{"compound": "Sc2Ir3Zn", "space_group": "P-3m1, #164", "method": "r²SCAN", "formation energy [eV per atom]": -0.8}